First-principles data

Q: What does HSE06 give for CsSrVBr6 (P312)?
A: The calculated band gap is 2.79 eV.

Q: What does LDA give for BaSiAs2O8 (C2/m)?
A: The calculated band gap is 3.43 eV.

Q: What does HSE06 give for Mg3Cd3Se2Te4 (P3m1) (-1% biaxial strain in the (0001) plane)?
A: The calculated band gap is 1.70 eV.

Q: What does HSE06 give for Na6Ca3U2O12 (C2)?
A: The calculated band gap is 3.79 eV.

Q: What does TASK give for wakefieldite (YVO4)?
A: The calculated band gap is 3.84 eV.
Experimentally, YVO4 (I41/amd) has a band gap of 3.5 eV.

Q: What does HSE06 give for Ti2Pt(100) (I4/mmm) (7.8 Å film)?
A: The calculated band gap is 0.00 eV.

Q: What does PBEsol+SOC give for TaCoNi (I4mm)?
A: The calculated band gap is 0.00 eV.

Q: What does r2SCAN+rVV10 give for Sr2Ca2Sb2S (I4/mmm) (on the lattice of Sr2Ca2Sb2Se)?
A: The calculated band gap is 1.09 eV.

Task: estimate the HSE06 result for a (10-10) film of K2AlF6 (about 10 Å thick (on the ordered crystal's own axes), with Na for the outermost K).
Answer: calculated band gap 0.00 eV

Q: What does HSE06 give for BaCuRuF7 (Cc)?
A: The calculated band gap is 2.65 eV.

Q: What does HSE06 give for Na2NpHfS4 (P2/m)?
A: The calculated band gap is 0.00 eV.

Task: estimate the r2SCAN result for CdBeO2 (Pna21).
Answer: calculated band gap 1.91 eV